Calculated properties

According to r²SCAN+U+rVV10, CoC2O4·2H2O (C2/c) has an elastic constant (C44) of 10.9 GPa, an elastic constant (C55) of 12.9 GPa, an elastic constant (C66) of 8.0 GPa, an elastic constant (C15) of 1.1 GPa, an elastic constant (C25) of -0.2 GPa and an elastic constant (C35) of 3.7 GPa.
At the PET-OMat-S+D3(BJ) (machine-learned potential) level, GeSeS (P-4m2) ((2,2) superlattice) shows a formation energy of -0.30 eV per atom.